Computed values

With HSE06 hybrid DFT, we obtain for GaAl4PAs4 (space group Cm) a unit cell volume of 448.5 Å³ and a number of formula units Z of 2.
With r²SCAN+rVV10, we obtain for CdSnF6 (space group R-3) a unit cell volume (hexagonal axes) of 340.1 Å³, a number of formula units Z of 3 and a volume per atom of 14.17 Å³.
Calculations on LaScPt2Zn (space group F222) with PBEsol+U yield a unit cell volume of 405.1 Å³, a number of formula units Z of 4 and a volume per atom of 20.26 Å³.
Calculations on TlZnScS3 (space group Cmcm) with r²SCAN+rVV10 yield a unit cell volume (24 atoms) of 530.4 Å³.
With DFT-LDA, we obtain for Ni2Si3 (space group P-3m1) a unit cell volume of 60.80 Å³, a number of atoms in the cell of 5 and a volume per atom of 12.16 Å³.
Calculations on CoGe (space group Pnma) with GGA-PBEsol yield a unit cell volume of 101.9 Å³, a number of formula units Z of 4 and a volume per atom of 12.74 Å³.
Calculations on Ba4Al6O12S (space group I-43m) with MACE-MPA-0 (machine-learned potential) yield a unit cell volume (Z = 2) of 889.4 Å³.
Calculations on TiCrCo (space group Imma) with r2SCAN meta-GGA yield a unit cell volume of 155.2 Å³ and a number of formula units Z of 4.
With r2SCAN meta-GGA, we obtain for BaV2O6 (space group C222) a unit cell volume (54 atoms) of 851.6 Å³.
With r2SCAN meta-GGA, we obtain for InGeP (space group P63mc) (remark: doubtful) a unit cell volume of 131.5 Å³ and a number of formula units Z of 2.
With r²SCAN+rVV10, we obtain for Cd2Al2S5 (space group P-4) a unit cell volume (Z = 2) of 415.4 Å³.
With r²SCAN+D3(BJ), we obtain for Y3AsS2 (space group P-3m1) a unit cell volume of 131.7 Å³, a number of atoms in the cell of 6 and a volume per atom of 21.95 Å³.
Calculations on InAuSb2 (space group P-4m2) with GGA-PBEsol yield a unit cell volume (4 atoms) of 125.9 Å³.
With PET-MAD-S 1.6 (machine-learned potential), we obtain for BaMgCu2P2 (space group P-3m1) a unit cell volume of 111.4 Å³ and a number of atoms in the cell of 6.
With PET-OMat-S (machine-learned potential), we obtain for TiNiPt2Ga2 (space group Amm2) a unit cell volume (Z = 2) of 175.2 Å³ and a volume per atom of 14.60 Å³.
Calculations on In3TaS4 (space group I-43m) with GGA-PBEsol yield a unit cell volume of 418.2 Å³ and a number of atoms in the cell of 16.
With GGA-PBEsol, we obtain for Os2Al3Ga (space group C2) a unit cell volume of 166.8 Å³, a number of formula units Z of 2 and a volume per atom of 13.90 Å³.
With GGA-PBEsol, we obtain for Hf3ZrGe2Si6 (space group C2) a unit cell volume of 390.8 Å³ and a number of formula units Z of 2.
Calculations on HgZnSeS (space group Cc) with GGA-PBEsol yield a unit cell volume of 377.5 Å³, a number of atoms in the cell of 16 and a volume per atom of 23.59 Å³.
With GGA-PBE, we obtain for barium metaantimonate (space group P-31m) a unit cell volume of 147.0 Å³, a number of formula units Z of 1 and a volume per atom of 16.33 Å³.
Calculations on ZrRe3N6 (space group P6_3/mcm) with r2SCAN meta-GGA yield a unit cell volume of 229.6 Å³ and a number of atoms in the cell of 20.
With r2SCAN meta-GGA, we obtain for SrPbNb2O6 (space group P4/mmm) a unit cell volume of 132.7 Å³ and a number of formula units Z of 1.
With Stillinger-Weber (force field), we obtain for Zn6S2SeTe3 (space group Cm) a unit cell volume of 590.1 Å³, a number of atoms in the cell of 24 and a volume per atom of 24.59 Å³.
Calculations on NiAg3 (space group I4/mmm) with r2SCAN meta-GGA (remark: doubtful) yield a unit cell volume of 124.2 Å³, a number of atoms in the cell of 8 and a volume per atom of 15.52 Å³.